Simulation summary

formula & space group & theory & result \\
\hline
vanadium niobium carbide (VNbC2) & R-3m, rhombohedral & PBE & cell volume V (hexagonal axes, Z = 6) 244.1 Å³ \\
BiCu24As7S32 & P-42m & HSEsol & cell volume V 1151 Å³; number of atoms in the cell 64 \\
zinc blende AlSb & - & PBE+D3(BJ) & cell volume V 232.1 Å³; number of atoms in the cell 8; volume per atom 29.02 Å³ \\
Cs3VO2S2 & Imm2, orthorhombic & PBEsol & cell volume V 509.6 Å³; number of formula units Z 2 \\
Ga4TeSe3 & P3m1 & PET-OMAD-S+D3(BJ) (machine-learned potential) & cell volume V 386.6 Å³; number of formula units Z 2; volume per atom 24.16 Å³ \\
ilmenite CdTiO3 & - & PBE & cell volume V (hexagonal axes, 30 atoms) 367.7 Å³ \\
zinc blende AlAs & F-43m, cubic & PBEsol & cell volume V (Z = 4) 182.8 Å³ \\
B4 MgSe & - & r2SCAN+rVV10 & cell volume V (4 atoms) 104.2 Å³ \\